First-principles data

| crystal | symmetry | case | functional | remark | result |
|---|---|---|---|---|---|
| Pd4B | C2/c | - | r2SCAN meta-GGA | - | absorptive part of the interband relative permittivity at 3 eV 9.5; absorptive part of the interband relative permittivity at 5 eV 5.8 |
| SiBiTe3 | - | 2D sheet | DFT-LDA | - | electron affinity χ 4.3 eV |
| TiSe2 | P63/mmc | - | r2SCAN+D4 | - | shear elastic modulus 18 GPa; Young's modulus 47 GPa |
| FeH2P2O7 (iron(II) dihydrogen pyrophosphate) | C2/c | for T = 600 K | r2SCAN+U | - | κ_L ∥ a (within one 100 nm grain) 1.9 W/m·K |
| Rh2YB2C | I4/mmm | - | r2SCAN meta-GGA | - | density of states at the Fermi level 0.33 per eV per atom |
| W3Mo4Cr | P4/mmm | - | r2SCAN meta-GGA | - | V_zz(Cr) -1.37 ×10²¹ V/m²; quadrupole asymmetry parameter for chromium 0.00; absolute value of the nuclear quadrupole coupling constant of chromium 4.96 MHz; highest pure quadrupole resonance frequency of chromium 2.48 MHz |
| Sr3B6O11F2 | P21 | - | HSE06 hybrid DFT | - | optical dielectric constant 2.58; index of refraction 1.61; optical birefringence 0.042; reflectance in the transparent region below the gap 0.054; electronic contribution to the polarizability 20.0 Å³ per formula unit |
| AgBi2Se4 | C2/m | - | r2SCAN+rVV10 | - | unscreened Drude plasma frequency ħω_p 2.67 eV; minimum unscreened plasma energy over polarizations 1.91 eV; lowest-energy plasmon 15.69 eV; solar absorptance α_s (opaque) 61 %; visible transmittance T_vis at a film thickness of 10 nm 38 %; energy width ΔE of the hyperbolic window 0.00 eV |
| CrInSe3 | Pnma | - | r2SCAN+rVV10 | - | root-mean-square displacement of indium atoms along a at 298 K 0.138 Å; u_rms(In) along b at 298 K 0.112 Å; root-mean-square displacement of indium along the c axis at 298 K 0.134 Å; root-mean-square displacement of chromium atoms along a at 298 K 0.107 Å; u_rms(Cr) along b at 298 K 0.094 Å; root-mean-square displacement of chromium along the c axis at 298 K 0.103 Å |
| Pd2Ni2Zr2HfSb4 | Pm | - | r2SCAN meta-GGA | - | V/N 20 Å³ per atom |
| Ca2Rh3Pt | R-3m | Mg substituting for Ca, 1 in 8 | HSE12s | - | density of states N(E) averaged over approximately E_F ± 0.4 eV 0.490 states/eV per atom |
| Pt5Pd2Hf | Fmmm | - | r2SCAN meta-GGA | - | maximum ρλ over the transport axes 13.9 ×10⁻¹⁶ Ω m² |
| InSb3S6 | P21/m | free carriers (electrons) | HSE06 with spin–orbit coupling | - | peak thermoelectric power factor per relaxation time at 600 K for a thermopower magnitude of 100 μV/K or more 15 ×10¹⁰ W/(m K² s); peak thermoelectric power factor per relaxation time at 900 K for a thermopower magnitude of 100 μV/K or more 25 ×10¹⁰ W/(m K² s) |
| Ca3Sr2Ba2 | P-1 | - | r2SCAN meta-GGA | - | V/N 53 Å³ per atom |
| In3Ni2 | P-3m1 | Ta_Ni defect, 1/12 substitution | r2SCAN+rVV10 | - | density of states N(E) averaged over approximately E_F ± 0.4 eV 0.384 states/eV per atom |
| Al5CoPt4 | P4/mmm | [001]–[100] shear strain: +4.5% | DFT (PBEsol) | - | net magnetization 0.1 μB/atom |
| fenaksite (FeNaKSi4O10) | - | - | HSE06 hybrid DFT | - | calculated bandgap 3.2 eV |
| Be2Li2O3 | C2/c | - | r2SCAN meta-GGA | - | mean Bader effective charge Q_B of Li 0.89 e; mean Bader effective charge Q_B of Be 1.75 e; mean Bader effective charge Q_B of O -1.76 e |
| Li2MnF6 (lithium hexafluoromanganate(IV)) | P-3m1 | - | r2SCAN with spin–orbit coupling | - | magnetocrystalline anisotropy coefficient 0.078 MJ/m³; magnetocrystalline energy 0.044 meV per magnetic atom; net spin magnetization 0.39 T |
| Nb4Sr3O12 | Im-3 | - | r2SCAN meta-GGA | - | absorption cross section per unit volume of a small sphere in water from 400 to 700 nm 1.5 μm²/μm³; absorption cross section per unit volume of a small sphere in water from 700 to 1350 nm 42 μm²/μm³ |
| BaCaZnAs2 | Cmc21 | - | r2SCAN with spin–orbit coupling | - | electronic band gap at the r2SCAN+SOC level 0.74 eV |
| YFeAl | Imma | - | r2SCAN meta-GGA | - | shear elastic modulus 54 GPa; Young's modulus 134 GPa |
| Al3Na4Si3O12I | P-43n | - | r2SCAN meta-GGA | - | absolute value of the nuclear quadrupole coupling constant of aluminum 0.755 MHz; highest pure quadrupole resonance frequency of aluminum 0.226 MHz; V_zz(Si) 0.39 ×10²¹ V/m²; quadrupole asymmetry parameter for silicon 0.00; V_zz(O) 6.06 ×10²¹ V/m²; quadrupole asymmetry parameter for oxygen 0.24 |
| NiHfSi2 | Pmn21 | at the lattice parameters of NiPtSi2 | HSE06 hybrid DFT | - | density of states N(E) averaged over approximately E_F ± 0.2 eV 0.208 states/eV per atom |
| RhNi3Hf4 | Pmm2 | - | r2SCAN meta-GGA | - | density of states at the Fermi level 0.65 per eV per atom |
| Pd12Ni5Fe | Cmmm | - | r2SCAN meta-GGA | - | 3d orbital population per Fe atom (occupied states) 6.4; occupied Fe 3d band centre relative to E_F -4.01 eV; 3d orbital population per Ni atom (occupied states) 8.7; occupied Ni 3d band centre relative to E_F -2.11 eV; 4d orbital population per Pd atom (occupied states) 9.3; occupied Pd 4d band centre relative to E_F -2.95 eV |
| TmNiSb | F-43m | - | r2SCAN with spin–orbit coupling | The undoped crystal's own electrons and holes change the coefficient by 10 μV/K or more up to 10¹⁹ per cm³ at 600 K and up to 10²⁰ at 900 K, and the second set's often at heavier doping and lower temperature too. Those values hang on the gap, and on giving electrons and holes the same relaxation time. In the DFT code and without spin-orbit coupling, HSE06 gives these bands a gap of 0.41 eV | intrinsic electrical conductivity divided by the relaxation time at 300 K 0.0053 ×10¹⁸ per Ω m s; intrinsic electrical conductivity divided by the relaxation time at 600 K 0.46 ×10¹⁸ per Ω m s; intrinsic electrical conductivity divided by the relaxation time at 900 K 2.5 ×10¹⁸ per Ω m s |
| V2FeO6 | P42nm | - | r2SCAN+U shifted to the HSE06 gap | - | n_∞ 2.83; optical dielectric constant 8.01; optical constant n at 589 nm 3.25; zero-frequency electronic birefringence Δn(0) 0.095; birefringence (λ = 589 nm) 0.177; direct-transition absorption onset at α = 1 × 10⁴ cm⁻¹ 2.30 eV |
| LiSr2Al(CN2)4 | Pban | - | r2SCANh | - | calculated E_g (with SOC) 5.23 eV; mass density 3.02 g cm⁻³; energy above the convex hull of competing phases 49 meV atom⁻¹ |
| Pu3CeK4O12 | C2/m | - | r2SCAN+U | - | 6d orbital population per Pu atom (occupied states) 1.6; centre of gravity of the occupied Pu 6d states with respect to the top of the valence band -3.29 eV; 5f orbital population per Pu atom (occupied states) 4.6; centre of gravity of the occupied Pu 5f states with respect to the top of the valence band -1.96 eV; 2p orbital population per O atom (occupied states) 4.7; centre of gravity of the occupied O 2p states with respect to the top of the valence band -2.35 eV |
| Ga7P5As2 | R3m | - | r2SCAN meta-GGA | - | mass density 4.490 g cm⁻³; average nearest-neighbor distance 2.374 Å; lattice constant a 3.898 Å; average of the 4 shortest interatomic distances from the Ga site 2.387 Å |
| KCoCO7P | P-1 | - | r2SCAN+U | - | mean Bader effective charge Q_B of K 0.91 e; mean Bader effective charge Q_B of Co 1.76 e; mean Bader effective charge Q_B of C 2.36 e; mean Bader effective charge Q_B of P 3.87 e; mean Bader effective charge Q_B of O -1.27 e |